At the PBEsol+DMFT level, FeIr3 in Pm-3m (+0.75% uniaxial strain along [110]) shows a γ of 14.764 mJ/(mol K²).

At the r2SCAN level, Ni6Zn5In in No. 71 shows an energy above hull (E_hull) of 38 meV/atom, a crystal binding energy relative to isolated atoms of 3.35 eV per atom, an electronic DOS g(EF) of 0.30 per eV per atom, a γ_band of 8.5 mJ/(mol K²) and a calculated density of 9.02 g cm⁻³.

At the r2SCAN level, MnRh4 in No. 87 shows an energy above hull (E_hull) of 13 meV/atom, a crystal binding energy relative to isolated atoms of 5.17 eV per atom, an electronic DOS g(EF) of 1.15 per eV per atom, a γ_band of 13.55 mJ/(mol K²) and a calculated density of 11.29 g cm⁻³.

At the r2SCAN level, Ca2Au5Zn4 in Immm shows an energy above hull (E_hull) of 98 meV/atom, a crystal binding energy relative to isolated atoms of 2.91 eV per atom, an electronic DOS g(EF) of 0.34 per eV per atom, a γ_band of 8.8 mJ/(mol K²), a calculated density of 10.04 g cm⁻³ and an energy of formation including the spin-orbit interaction of -0.456 eV per atom.